DFT results

TaMn4Os (F-43m); hybrid DFT (HSE06); unit cell volume (24 atoms) 288.9 Å³; volume per atom 12.04 Å³
Fe2Co3Mn (P4mm); DFT (PBEsol) (remark: doubtful); unit cell volume (Z = 1) 61.72 Å³
RbNp2Cl11 (Ibam); r2SCAN+U; unit cell volume (56 atoms) 2092 Å³
HfAuAl (P6_3mc); DFT (r2SCAN); unit cell volume (Z = 2) 110.2 Å³
SrTl7 (Fm-3m); DFT (PBEsol); unit cell volume 920.6 Å³; number of atoms in the cell 32
Li3NbO4 (I-43m); r2SCAN+SOC; unit cell volume (64 atoms) 591.9 Å³
In4GaN2Sb3 (R3m); hybrid DFT (HSE06); unit cell volume (hexagonal axes, 30 atoms) 754.3 Å³
Li4MgF6 (C2); hybrid DFT (HSE06); unit cell volume 203.5 Å³; number of atoms in the cell 22